Computed values

| compound | symmetry | system | observed | theory | remark | net magnetic moment [μB per atom] |
|---|---|---|---|---|---|---|
| InMo$_{3}$O$_{3}$ | C2/m | - | - | DFT (r2SCAN) | - | 0.00 |
| Cu$_{2}$SnSeS$_{2}$ | Imm2 | - | - | DFT-PBEsol | - | 0.00 |
| AcScO$_{3}$ | R-3c | - | - | r2SCAN+rVV10 | - | 0.00 |
| MnS6F2 | C2/m | -3.6% biaxial strain in the (010) plane | - | OFR2 | - | 0.56 |
| Na$_{3}$MnF$_{7}$ | Cm | - | - | r2SCAN+U | - | 0.27 |
| Ti$_{2}$VO$_{4}$ | C2/m | - | - | hybrid DFT (HSE06) | - | 0.00 |
| Ni2Fe3Sn(PO4)6 | R3 | - | - | DFT (r2SCAN) | - | 0.50 |
| FeNi$_{2}$S$_{4}$ | C2/m | - | - | hybrid DFT (HSE06) | doubtful | 0.29 |
| K4AmO4 | C2/m | - | - | DFT (r2SCAN) | - | 0.56 |
| ZnMnMo$_{3}$O$_{8}$ | P6$_{3}$mc | - | - | r2SCAN+U | - | 0.00 |
| ε-FeSi | P2$_{1}$3 | - | FeSi (phase not stated): saturation moment per atom 0.1 μB (5 K, disordered alloy, per Fe atom, magnetisation measurements) | revPBE | - | 0.00 |
| Zr$_{2}$VAl$_{3}$ | R-3m | -2.4% [0001] uniaxial strain | - | TM | - | 0.08 |